Computed values

orthorhombic Ga<sub>5</sub>P<sub>3</sub>Te<sub>3</sub> (space group Pmm2, No. 25), T = 600 K; r2SCAN+rVV10; κ<sub>lat</sub> (a axis): 5.4 W/(m K); κ<sub>L</sub> along b: 2.4 W/(m K); lattice thermal conductivity κ<sub>l</sub> in the c direction: 2.5 W/(m K)
Li2BeH4 (space group P21/c), holes; HSE06 with spin–orbit coupling; maximum power factor divided by relaxation time at 300 K: 17 ×10¹⁰ W/(m K² s); maximum power factor divided by relaxation time at 600 K: 30 ×10¹⁰ W/(m K² s); maximum power factor divided by relaxation time at 900 K: 34 ×10¹⁰ W/(m K² s)
monoclinic Pt<sub>2</sub>CoLa<sub>8</sub> (space group C2/m, No. 12); DFT (r2SCAN); plasma energy: 2.10 eV; root mean square (RMS) electron velocity on the Fermi surface: 2.55 ×10⁵ m/s; ρ<sub>0</sub> × λ: 30.5 ×10⁻¹⁶ Ω m²; lowest plasma frequency ω<sub>p</sub>: 1.86 eV; maximum Drude plasma frequency: 2.34 eV; resistivity–mean free path product along the best axis: 25.3 ×10⁻¹⁶ Ω m²
orthorhombic Ta<sub>2</sub>Sr<sub>2</sub>O<sub>7</sub> (space group Cmcm, No. 63), Sr 3d5/2 photoelectron line; hybrid DFT (HSE06); binding energy with respect to the top of the valence band: 129.55 eV